Q: What does PET-OMAD-S (machine-learned potential) give for Al2As2GaInSb2 (#42)?
A: The volume of the conventional unit cell is 865.3 Å³, the number of formula units Z is 4 and the volume per atom is 27.04 Å³.

Task: estimate the revPBE+D3 result for D024 Pd3Ti (#194).
Answer: volume of the conventional unit cell 227.8 Å³ and number of formula units Z 4

Task: estimate the DFT (r2SCAN) result for BIn (#2).
Answer: volume of the conventional unit cell (Z = 36) 1301 Å³ and volume per atom 18.07 Å³

Task: estimate the DFT (PBE) result for BaPt2 (#191).
Answer: volume of the conventional unit cell 79.17 Å³, number of atoms in the cell 3 and volume per atom 26.39 Å³

Q: What does MACE-MPA-0 (machine-learned potential) give for γ-CMo?
A: The volume of the conventional unit cell (2 atoms) is 20.56 Å³ and the volume per atom is 10.28 Å³.

Task: estimate the HSE06+D3 result for Cl3FO6Te4 (#1).
Answer: volume of the conventional unit cell 280.8 Å³ and number of formula units Z 1

Q: What does vdW-DF3-opt2 give for AlCuTe2 (#122)?
A: The volume of the conventional unit cell (Z = 4) is 440.3 Å³ and the volume per atom is 27.52 Å³.

Q: What does MACE-MPA-0 (machine-learned potential) give for Li (Fm-3m)?
A: The volume of the conventional unit cell is 79.98 Å³ and the number of atoms in the cell is 4.

Q: What does rev-vdW-DF2 give for BBi2Pd6 (#225)?
A: The volume of the conventional unit cell (Z = 4) is 597.1 Å³.

Task: estimate the PET-OMAD-S (machine-learned potential) result for CsKAgBiI2Br4 (I-4m2).
Answer: volume of the conventional unit cell 742.3 Å³, number of atoms in the cell 20 and volume per atom 37.11 Å³

Q: What does DFT (PBE) give for Cs2AgSbI6 (P4/mmm)?
A: The volume of the conventional unit cell is 455.6 Å³ and the number of atoms in the cell is 10.

Q: What does DFT (r2SCAN) give for La3PbRu (#221)?
A: The volume of the conventional unit cell (5 atoms) is 162.1 Å³.